First-principles data

When monoclinic K$_2$AcSbS$_4$ [P2/m] is calculated with BLYP, the volume is 31 Å^3/atom.

We ran r2SCAN on Fe7TaO12 [P1] and found that its volume is 10 Å^3/atom.

When tetragonal Sr$_4$OF$_6$ [P4$_2$/nmc] is calculated with r2SCAN, the computed energy gap is 4.4 eV.

We ran HSE06 on Li$_\text{Sr}$ in monoclinic SrMgB$_2$O$_5$ [P2$_1$/c] (remark: further charges may be stable) and found that its (0/-1) defect level above the top of the valence band is 0.90 eV and its (0/-1) defect level below the bottom of the conduction band is 5.72 eV.